First-principles data

Crystal; Space group; Theory; Result
Pt₂Ge(10-11) deposited on RbO(011); -; r2SCAN+rVV10; "minimum atom–atom distance between film and substrate 2.10 Å; interface dipole Δ 3.23 eV"
BaPd₂Cu₃; P6/mmm, hexagonal; DFT (PBEsol); "minimum optical phonon frequency ω_min at the Γ point (imaginary modes negative) 64.47 cm-1; phonon-limited basal-plane resistivity at room temperature 10.62 μΩ-cm; c-axis resistivity due to electron-phonon scattering at room temperature 11.13 μΩ-cm; electron-phonon coupling constant λ 0.209; 300 K electron mean free path 15.15 nm"